First-principles data

- CaPd2AsP [I4/mmm]: r²SCAN plasma frequency 3.62 eV, rms Fermi velocity 4.97 ×10⁵ m/s, resistivity times mean free path 21.0 ×10⁻¹⁶ Ω m², lowest plasma frequency 3.17 eV, highest plasma frequency 3.83 eV, resistivity times mean free path along best axis 18.9 ×10⁻¹⁶ Ω m²
- AlP [P42/mnm], -1.5% uniaxial strain along [001]: r²SCAN mean transverse strain 0.470 %